DFT results

PBEsol+DMFT predicts that Pd12NbZrSb2 (space group I4/mmm, no. 139) has a largest paramagnetic-state d-shell local moment at long times of 0.147 Bohr magnetons, a largest unscreened (instantaneous) d-shell local moment of 1.738 Bohr magnetons and a m*/m_band of 1.062.